Computed values

Q: What does r²SCAN give for Ir7Mn [Fm-3m]?
A: The number of 3d electrons per manganese atom in filled states is 5.5, the manganese 3d band centre (filled states only, Fermi level at zero) is -2.82 eV, the number of 5d electrons per iridium atom in filled states is 7.9 and the iridium 5d band centre (filled states only, Fermi level at zero) is -3.73 eV.